First-principles data

ZnAl (space group P4/nmm), neutral vacant Zn site (Vac_Zn), periodic cell with 32 atoms | DFT (PBEsol) (remark: doubtful) | density of states within about 0.4 eV of the Fermi level 0.358 states/eV per atom
Mg2Au6Sn (space group C2/m) | DFT (r2SCAN) | field gradient Vzz (Mg) 0.87 ×10²¹ V/m² | field gradient's asymmetry (Mg) 0.34 | quadrupole coupling size (Mg) 4.20 MHz | highest NQR line (Mg) 1.23 MHz | field gradient Vzz (Sn) 8.25 ×10²¹ V/m² | field gradient's asymmetry (Sn) 0.53
CHKN4O (space group P2_1/c) | r2SCAN+rVV10 and r2SCAN | electron Frohlich coupling 7.83 | hole Frohlich coupling 8.21 | mean longitudinal polar phonon 36 meV
Li4Sn5O12 (space group C2/c) | r2SCAN+U | bulk modulus 95 GPa
MgNiB4 (space group Cmmm) | DFT (r2SCAN) | plasma frequency 3.75 eV | rms Fermi velocity 3.94 ×10⁵ m/s | resistivity times mean free path 15.3 ×10⁻¹⁶ Ω m² | lowest plasma frequency 2.72 eV | highest plasma frequency 4.32 eV | resistivity times mean free path along best axis 11.7 ×10⁻¹⁶ Ω m²
LaAsP4 (space group P21/m), at 600 K | DFT (r2SCAN) | lattice thermal conductivity (a) 1.4 W/(m K) | lattice thermal conductivity (b) 2.7 W/(m K) | lattice thermal conductivity (c) 2.2 W/(m K)
ScIrPtSn (space group F-43m) | DFT (r2SCAN) | electrons per atom (filled shells, Sn 5s) 1.3 | band centre from the Fermi level (filled shells, Sn 5s) -8.94 eV | electrons per atom (filled shells, Sn 5p) 2.8 | band centre from the Fermi level (filled shells, Sn 5p) -4.65 eV
Pb4S2SeTe (space group R3m) | DFT (PBEsol) | lowest optical phonon at the zone centre (negative if imaginary) 35.40 cm⁻¹
CaPd6Au2 (space group P4_2/mnm) | DFT (r2SCAN) | calculated band gap 0.00 eV
LiInP2 (space group P-421m) | r2SCAN+rVV10 | net moment 0.00 μB per atom
Pt(100) [Fm-3m] deposited on SiB3(100) [Imma] | r2SCAN+rVV10 (remark: this method failed a lab check: work of separation) | work of separation 4.82 J/m²
CsGaSe3 (space group P2_1/c), Cl at the Se position (Cl_Se), Wyck. 4e, frac. coords 0.5 0.67 0.69, defect's lowest-energy growth limit | r2SCAN+rVV10 with HSE06 band edges (remark: further charges may be stable) | formation energy with Fermi level at valence band top (charge +1) 0.16 eV | formation energy with Fermi level at valence band top (charge 0) 1.38 eV | formation energy with Fermi level at valence band top (charge -1) 2.42 eV
V2MnPd8, (100)-oriented film, film thickness ~13 Å, plane indexed on the ordered lattice, Ag replacing the outermost Pd atoms | hybrid DFT (HSE06) (remark: doubtful) | work function 3.80 eV
Ba3PtO4 (space group I4/mmm) | r2SCAN shifted to the HSE06 gap | onset of direct absorption at 1 per μm 3.17 eV | calculated onset above band gap 0.12 eV | onset of direct absorption at 10 per μm 3.53 eV | direct absorption at 589 nm 0.00 per μm | efficiency of an ideal solar cell 0.5 μm thick by direct absorption 2.8 %
In5AlP2As4 (space group Cm), neutral vacant P site (Vac_P) (next to 4 In), periodic cell with 36 atoms | hybrid DFT (HSE06) | calculated widest gap near the Fermi level 0.440 eV | calculated gap between filled and empty levels 0.000 eV
YRh2GeSi (space group I4mm) | DFT (r2SCAN) | superconducting gap 0.034 meV | London penetration depth 55 nm | coherence length 2100 nm | Sommerfeld coefficient with phonon enhancement 8.3 mJ/(K² mol of formula units) | states of both spins at Fermi level 0.51 per eV per atom | plasma energy 4.2 eV
Ca3Al2N4 (space group P2_1/c) | r2SCAN shifted to the HSE06 gap | onset of direct absorption at 1 per μm 3.72 eV | calculated onset above band gap 0.30 eV | onset of direct absorption at 10 per μm 4.04 eV | direct absorption at 589 nm 0.00 per μm | efficiency of an ideal solar cell 0.5 μm thick by direct absorption 0.7 %
La2Zn2In (space group Cmmm) | DFT (r2SCAN) | field gradient Vzz (La) 9.32 ×10²¹ V/m² | field gradient's asymmetry (La) 0.01 | quadrupole coupling size (La) 46.4 MHz | highest NQR line (La) 9.94 MHz | field gradient Vzz (Zn) 4.55 ×10²¹ V/m² | field gradient's asymmetry (Zn) 0.69
P-4m2 AlInAs2(112) [zincblende (110)] on Pmc21 AlInN2(100) [wurtzite (11-20)] | r2SCAN+rVV10 | work of separation 1.42 J/m² | shortest distance across 1.86 Å | interface dipole 0.64 eV
YGaO3 (space group C2/c) | DFT (r2SCAN) | elastic constant (C46) 5.0 GPa
Ca5P9 (space group Fdd2) | DFT (r2SCAN) | volume 21.8 Å³ per atom
LaPtGa3 (space group Fmm2) | HISS | volume 20.0 Å³ per atom
Ca5MoN5 (space group Pbcm) | DFT (r2SCAN) | energy of formation -1.11 eV per atom
antifluorite K2PtCl6(110) surface (space group Fm-3m), top layer 2 Cl, then K2PtCl2, from the bulk band edges | hybrid DFT (HSE06) | surface electron affinity 5.15 eV